| Crystal | Symmetry | Functional | m*_DOS,h [m₀] | Nv at 300 K [cm^-3] | E(VB) − E(VB−1) [eV] |
|---|---|---|---|---|---|
| Ge2SiF8 | C2/m | r²SCAN+rVV10 | 7.0 | 4.6e+20 | 0.42 |